Calculated properties

According to r2SCAN+rVV10, Pnma SrZrO3(010) on F-43m GaAs(100), fit 2 has a work of separation of 1.33 J/m², a shortest distance across of 1.88 Å and an interface dipole of -0.832 eV.
According to r2SCAN+rVV10, P4/nmm PrSF (001) grown on Cmme Pb2OClF (010) has a work of separation of 0.57 J/m², a shortest distance across of 2.88 Å and an interface dipole of 0.18 eV.
According to r2SCAN+rVV10, Tl(0001) on NiGe(210) (MnP structure) has a work of separation of 1.45 J/m², a work of adhesion (at most twice the metal's surface energy) of 0.94 J/m², a contact angle of 0 degrees and a spacing of 1.92 Å.
At the r2SCAN+rVV10 level, Pnma SrCO3(101) on Pbca HfO2(010) shows a work of separation of 1.56 J/m², a shortest distance across of 2.19 Å and an interface dipole of -2.22 eV.
At the r2SCAN+rVV10 level, P63/mmc Sr (10-11) grown on P42/mnm IrO2 (101), fit 4 shows a work of separation of 2.90 J/m², a shortest distance across of 2.29 Å and a contact potential of -2.77 eV.
According to r2SCAN+rVV10, Cc Cu2SiS3 (010) grown on Cmcm Gd3NbO7 (100) has a work of separation of 1.69 J/m², a shortest distance across of 1.63 Å and an interface dipole of 3.27 eV.
At the r2SCAN+rVV10 level, a Cu3Au (111) coating on C49-type TiSi2 (001) shows a work of separation of 2.84 J/m², a work of adhesion (at most twice the metal's surface energy) of 2.84 J/m², a contact angle of 42 degrees and a spacing of 1.96 Å.
According to r2SCAN+rVV10, I4/mmm In (001) grown on P63/mcm Ta5N6 (10-10), fit 2 has a work of separation of 2.34 J/m², a shortest distance across of 2.57 Å and a contact potential of 0.107 eV.
According to r2SCAN+rVV10, F-43m TiCoSb(110) on P63/mmc InGaO3(11-20) has a work of separation of 2.17 J/m², a shortest distance across of 1.87 Å and an interface dipole of 0.330 eV.
According to r2SCAN+rVV10, C2/c SrAl4O7 (110) grown on P63/mmc MoS2 (0001) has a work of separation of 0.440 J/m², a shortest distance across of 2.51 Å and an interface dipole of 0.0754 eV.
According to r2SCAN+rVV10, P42/mnm RuO2 (101) grown on P4/mmm MnPt (101) has a work of separation of 2.64 J/m², a shortest distance across of 1.93 Å and a contact potential of 0.239 eV.
At the r2SCAN+rVV10 level, P3121 IrGe4 (0001) grown on P63/mmc Sm (0001) shows a work of separation of 3.34 J/m², a shortest distance across of 2.88 Å and a contact potential of 1.34 eV.
According to r2SCAN+rVV10, P4/nmm PrOI(001) on P63/mmc SrCuAs(10-10) has a work of separation of 0.403 J/m², a shortest distance across of 2.76 Å and an interface dipole of -0.330 eV.
According to r2SCAN+rVV10, P213 FeSi (110) grown on C2/m SrBi2O4 (100) has a work of separation of 0.61 J/m², a shortest distance across of 1.81 Å and an interface dipole of 2.99 eV.
According to r2SCAN+rVV10, I4/mmm TiAl3 (001) grown on P-1 Mg2V2O7 (001) (remark: this method failed a lab check: work of separation) has a work of separation of 1.77 J/m².
At the r2SCAN+rVV10 level, Fm-3m NdSe (100) grown on P63/mmc Ru (10-10) shows a work of separation of 3.09 J/m², a shortest distance across of 2.55 Å and a contact potential of -2.13 eV.